First-principles data

formula & space group & method & remark & result \\
\hline
HfW$_2$B$_6$ & P6$_3$/mmc, No. 194 & DFT-r2SCAN & - & volume of the unit cell 168.7 Å³; number of atoms in the cell 18 \\
calcite-type GaBO$_3$ & R$\bar{3}$c, No. 167 & DFT-PBE & - & volume of the unit cell (hexagonal axes) 267.9 Å³; number of formula units Z 6; volume per atom 8.930 Å³ \\
HgSnBi2 & Pmmn & r2SCAN+rVV10 & - & volume of the unit cell (8 atoms) 232.5 Å³ \\
PtSnSe & P213 & MACE-MPA-0 (machine-learned potential) & - & volume of the unit cell 259.0 Å³; number of formula units Z 4 \\
Zr$_8$Fe$_3$Ni & P422, No. 89 & DFT-HSE06 & - & volume of the unit cell (Z = 1) 223.0 Å³ \\
HfGeSi$_4$N$_8$ & I$\bar{4}$, No. 82 & MACE-MPA-0 (machine-learned potential) & - & volume of the unit cell 307.6 Å³; number of atoms in the cell 28 \\
orthorhombic I & - & RPBE & it relaxed far from the starting structure & volume of the unit cell 549.0 Å³; number of atoms in the cell 8; volume per atom 68.62 Å³ \\
AsTe & I4/mmm, No. 139 & HSEsol & - & volume of the unit cell 209.1 Å³; number of atoms in the cell 8 \\
Cu2CdIn2Se3S2 & Cm & DFT (LDA) & - & volume of the unit cell (20 atoms) 458.7 Å³; volume per atom 22.93 Å³ \\
InGaPSb & R3m, No. 160 & PW91 & - & volume of the unit cell (hexagonal axes) 342.7 Å³; number of formula units Z 3 \\
Zn2Si2P3Sb & C2 & PET-OMat-S (machine-learned potential) & - & volume of the unit cell 340.8 Å³; number of formula units Z 2 \\
monoclinic double perovskite Ba$_2$NdNbO$_6$ & C2/m, No. 12 & PET-OMat-S (machine-learned potential) & - & volume of the unit cell (20 atoms) 327.0 Å³ \\
Ho$_4$OsCu$_3$ & Pmn2$_1$, No. 31 & DFT-r2SCAN & - & volume of the unit cell (16 atoms) 333.0 Å³; volume per atom 20.81 Å³ \\
K$_2$S$_2$ & P$\bar{6}$2m, No. 189 & r2SCAN+rVV10 & - & volume of the unit cell (12 atoms) 357.2 Å³ \\
ZnFe$_6$O$_7$ & C2, No. 5 & r2SCAN+U & - & volume of the unit cell 285.6 Å³; number of formula units Z 2 \\
Zn$_5$S$_4$Te & R3m, No. 160 & r2SCAN+D3(BJ)-ATM & - & volume of the unit cell (hexagonal axes, 30 atoms) 629.8 Å³; volume per atom 20.99 Å³ \\